First-principles data

compound; space group; system; theory; calculated band-gap energy [eV]; experiment
Pb₂MgS₂Se; P3̄m1, No. 164; +1% biaxial strain in the (0001) plane; r2SCAN+rVV10; 0.67; -
cadmium monouranate (CdUO₄); Cmmm, No. 65; -; DD-r2SCANH with spin-orbit coupling; 4.00; -
LuYTaVO8; C2; -; DFT-HSE06; 4.21; -
NaCl-type strontium monosulfide; -; +3.6% biaxial strain in the (001) plane; DFT-PBEsol; 2.34; unstrained SrS (rock salt, Fm-3m): band gap = 4.3 eV (indirect)